According to r2SCAN, half-Heusler MgAuSn has a variation of reflectance R with polarisation at 633 nm of 0 points.